Simulation summary

Within r2SCAN, tetragonal Ti3MnFe4Co4AlSi3 (P4/mmm, no. 123) is found to have a G-modulus of 138 GPa and a Young's modulus of 344 GPa.
hexagonal Ca-Mg-Sn compound Ca2Mg6Sn3 (P-62m, no. 189) was studied in r2SCAN, where its G-modulus equals 20.7 GPa, its Young's modulus equals 52.7 GPa, its Poisson coefficient equals 0.27, its volumetric mass density equals 3.26 g/cm3, its K equals 38.7 GPa and its universal anisotropy index A^U equals 0.50.
Within r2SCAN, cubic Ti-Rh-Bi compound TiRhBi (F-43m, no. 216) is found to have a G-modulus of 45.8 GPa, a Young's modulus of 124 GPa, a Poisson coefficient of 0.35, a volumetric mass density of 9.88 g/cm3, a K of 138 GPa and a universal anisotropy index A^U of 0.01.
tetragonal sodium zinc phosphide (NaZnP) (P4/nmm, no. 129) was studied in r2SCAN, where its G-modulus equals 30.0 GPa, its Young's modulus equals 74.9 GPa, its Poisson coefficient equals 0.25, its volumetric mass density equals 3.55 g/cm3, its K equals 49.0 GPa and its universal anisotropy index A^U equals 0.53.
Within PBEsol, tetragonal lanthanum osmium germanide (LaOsGe3) (I4mm, no. 107) is found to have a G-modulus of 55 GPa and a Young's modulus of 142 GPa.
YPtCu (Cmcm) was studied in r2SCAN, where its G-modulus equals 39 GPa and its Young's modulus equals 105 GPa.
tetragonal Fe-Ru-Al compound FeRu4Al3 (P4/mmm, no. 123) was studied in r2SCAN, where its G-modulus equals 129 GPa, its Young's modulus equals 326 GPa, its Poisson coefficient equals 0.26, its volumetric mass density equals 8.55 g/cm3, its K equals 226 GPa and its universal anisotropy index A^U equals 0.17.
triclinic iron titanium oxide (Fe6Ti4O15) (P-1, no. 2) was studied in r²SCAN+U, where its G-modulus equals 66 GPa and its Young's modulus equals 177 GPa.